La(SO4)Cl (space group P21/c) was studied in r2SCAN meta-GGA, where its unit-cell volume (28 atoms) equals 439.0 Å³.

Ba₂AgAuAs₂ (space group P-6m2, #187) was studied in DFT (PBEsol), where its unit-cell volume (6 atoms) equals 159.6 Å³.

Within PET-OMAD-S (machine-learned potential), Al₂PN (space group R3m, #160) is found to have a unit-cell volume (hexagonal axes, Z = 3) of 179.4 Å³.

Within r2SCAN meta-GGA, Ag₈Ge (space group I4/mmm, #139) is found to have a unit-cell volume (18 atoms) of 311.3 Å³.